DFT results

We ran DFT-r2SCAN on Sc2TiAuO in P4/mmm and found that its Sc 3d partial density of states at the Fermi level per eV per Sc atom is 0.36, its Ti 3d partial density of states at the Fermi level per eV per Ti atom is 0.71, its Au 5d partial density of states at the Fermi level per eV per Au atom is 0.085 and its O 2p partial density of states at the Fermi level per eV per O atom is 0.019. When Sc4CoRh2Ga in R-3m is calculated with DFT-r2SCAN, the Sc 3d partial density of states at the Fermi level per eV per Sc atom is 0.40, the Co 3d partial density of states at the Fermi level per eV per Co atom is 0.23, the Rh 4d partial density of states at the Fermi level per eV per Rh atom is 0.30, the Ga 4s partial density of states at the Fermi level per eV per Ga atom is 0.060 and the Ga 4p partial density of states at the Fermi level per eV per Ga atom is 0.23. When La2IrPt4Ga3 in P-4m2 is calculated with DFT-r2SCAN, the La 5d partial density of states at the Fermi level per eV per La atom is 0.71, the La 4f partial density of states at the Fermi level per eV per La atom is 0.10, the Ir 5d partial density of states at the Fermi level per eV per Ir atom is 1.80, the Pt 5d partial density of states at the Fermi level per eV per Pt atom is 0.37, the Ga 4s partial density of states at the Fermi level per eV per Ga atom is 0.13 and the Ga 4p partial density of states at the Fermi level per eV per Ga atom is 0.39. When TaPdPtCu in I-4m2 is calculated with DFT-r2SCAN, the Ta 5d partial density of states at the Fermi level per eV per Ta atom is 0.94, the Pd 4d partial density of states at the Fermi level per eV per Pd atom is 0.16, the Pt 5d partial density of states at the Fermi level per eV per Pt atom is 0.16 and the Cu 3d partial density of states at the Fermi level per eV per Cu atom is 0.052. When Mg8PdSi2 in C2/m is calculated with DFT-r2SCAN, the Pd 4d partial density of states at the Fermi level per eV per Pd atom is 0.087 and the Si 3p partial density of states at the Fermi level per eV per Si atom is 0.19. We ran DFT-r2SCAN on K2Tl(CO3)2 in C2/m and found that its Tl 6s partial density of states at the Fermi level per eV per Tl atom is 0.37, its Tl 6p partial density of states at the Fermi level per eV per Tl atom is 0.015, its C 2p partial density of states at the Fermi level per eV per C atom is 0.012 and its O 2p partial density of states at the Fermi level per eV per O atom is 0.077. We ran DFT-r2SCAN on HfCu2Zn3 in P6/mmm and found that its Hf 5d partial density of states at the Fermi level per eV per Hf atom is 0.78, its Cu 3d partial density of states at the Fermi level per eV per Cu atom is 0.083 and its Zn 3d partial density of states at the Fermi level per eV per Zn atom is 0.008. When C14 PuOs2 is calculated with DFT-r2SCAN, the Pu 6d partial density of states at the Fermi level per eV per Pu atom is 0.33, the Pu 5f partial density of states at the Fermi level per eV per Pu atom is 1.64 and the Os 5d partial density of states at the Fermi level per eV per Os atom is 0.77. When LiThPdGe2 in I-4m2 is calculated with DFT-r2SCAN, the Th 6d partial density of states at the Fermi level per eV per Th atom is 0.39, the Th 5f partial density of states at the Fermi level per eV per Th atom is 0.18, the Pd 4d partial density of states at the Fermi level per eV per Pd atom is 0.15, the Ge 4s partial density of states at the Fermi level per eV per Ge atom is 0.013 and the Ge 4p partial density of states at the Fermi level per eV per Ge atom is 0.22. When CaMg2In9 in P4/mmm is calculated with DFT-r2SCAN, the Ca 3d partial density of states at the Fermi level per eV per Ca atom is 0.40, the In 5s partial density of states at the Fermi level per eV per In atom is 0.12 and the In 5p partial density of states at the Fermi level per eV per In atom is 0.34. We ran DFT-r2SCAN on La2Pd5Sn2 in P4/mmm and found that its La 5d partial density of states at the Fermi level per eV per La atom is 0.64, its La 4f partial density of states at the Fermi level per eV per La atom is 0.060, its Pd 4d partial density of states at the Fermi level per eV per Pd atom is 0.19, its Sn 5s partial density of states at the Fermi level per eV per Sn atom is 0.032 and its Sn 5p partial density of states at the Fermi level per eV per Sn atom is 0.53. When V4Mn5Al in P4/mmm is calculated with DFT-r2SCAN, the V 3d partial density of states at the Fermi level per eV per V atom is 0.51, the Mn 3d partial density of states at the Fermi level per eV per Mn atom is 0.35 and the Al 3p partial density of states at the Fermi level per eV per Al atom is 0.21. We ran DFT-r2SCAN on Ca2Pd6P in R-3m and found that its Ca 3d partial density of states at the Fermi level per eV per Ca atom is 0.080, its Pd 4d partial density of states at the Fermi level per eV per Pd atom is 0.20 and its P 3p partial density of states at the Fermi level per eV per P atom is 0.47. We ran DFT-r2SCAN on Sc2HfZr6 in C2/m and found that its Sc 3d partial density of states at the Fermi level per eV per Sc atom is 0.96, its Hf 5d partial density of states at the Fermi level per eV per Hf atom is 0.92 and its Zr 4d partial density of states at the Fermi level per eV per Zr atom is 0.89. When Ti2FeRu4RhB2 in P2/m is calculated with DFT-r2SCAN, the Ti 3d partial density of states at the Fermi level per eV per Ti atom is 0.39, the Fe 3d partial density of states at the Fermi level per eV per Fe atom is 0.32, the Ru 4d partial density of states at the Fermi level per eV per Ru atom is 0.43, the Rh 4d partial density of states at the Fermi level per eV per Rh atom is 0.32 and the B 2p partial density of states at the Fermi level per eV per B atom is 0.086. We ran r2SCAN+rVV10 on In2GaSe4 in I-42m and found that its In 5s partial density of states at the Fermi level per eV per In atom is 0.43, its In 5p partial density of states at the Fermi level per eV per In atom is 0.17, its Ga 4s partial density of states at the Fermi level per eV per Ga atom is 0.007, its Ga 4p partial density of states at the Fermi level per eV per Ga atom is 0.038 and its Se 4p partial density of states at the Fermi level per eV per Se atom is 0.20. We ran DFT-r2SCAN on Sc3TlC in Pm-3m and found that its Sc 3d partial density of states at the Fermi level per eV per Sc atom is 0.088, its Tl 6s partial density of states at the Fermi level per eV per Tl atom is 0.00, its Tl 6p partial density of states at the Fermi level per eV per Tl atom is 0.008 and its C 2p partial density of states at the Fermi level per eV per C atom is 0.002. When Ca2CoRhSn4 in Amm2 is calculated with DFT-r2SCAN, the Ca 3d partial density of states at the Fermi level per eV per Ca atom is 0.26, the Co 3d partial density of states at the Fermi level per eV per Co atom is 0.94, the Rh 4d partial density of states at the Fermi level per eV per Rh atom is 0.35, the Sn 5s partial density of states at the Fermi level per eV per Sn atom is 0.041 and the Sn 5p partial density of states at the Fermi level per eV per Sn atom is 0.28. We ran DFT-r2SCAN on MgZn3Sb3 in R-3 and found that its Zn 3d partial density of states at the Fermi level per eV per Zn atom is 0.016, its Sb 5s partial density of states at the Fermi level per eV per Sb atom is 0.006 and its Sb 5p partial density of states at the Fermi level per eV per Sb atom is 0.59. We ran DFT-r2SCAN on Ti6Pd5Cu in Immm and found that its Ti 3d partial density of states at the Fermi level per eV per Ti atom is 1.14, its Pd 4d partial density of states at the Fermi level per eV per Pd atom is 0.27 and its Cu 3d partial density of states at the Fermi level per eV per Cu atom is 0.18. We ran DFT-r2SCAN on Pd3SnO6 in Cmmm and found that its Pd 4d partial density of states at the Fermi level per eV per Pd atom is 0.58, its Sn 5s partial density of states at the Fermi level per eV per Sn atom is 0.004, its Sn 5p partial density of states at the Fermi level per eV per Sn atom is 0.067 and its O 2p partial density of states at the Fermi level per eV per O atom is 0.24. We ran DFT-r2SCAN on spinel CuCo2S4 and found that its Cu 3d partial density of states at the Fermi level per eV per Cu atom is 0.46, its Co 3d partial density of states at the Fermi level per eV per Co atom is 0.69 and its S 3p partial density of states at the Fermi level per eV per S atom is 0.52. We ran DFT-r2SCAN on Pd7InBi2Sb2 in C2/m and found that its Pd 4d partial density of states at the Fermi level per eV per Pd atom is 0.20, its In 5s partial density of states at the Fermi level per eV per In atom is 0.074, its In 5p partial density of states at the Fermi level per eV per In atom is 0.24, its Bi 6s partial density of states at the Fermi level per eV per Bi atom is 0.031, its Bi 6p partial density of states at the Fermi level per eV per Bi atom is 0.63 and its Sb 5s partial density of states at the Fermi level per eV per Sb atom is 0.057. We ran DFT-r2SCAN on Mn2Al3 in I4/mmm and found that its Mn 3d partial density of states at the Fermi level per eV per Mn atom is 0.47 and its Al 3p partial density of states at the Fermi level per eV per Al atom is 0.18.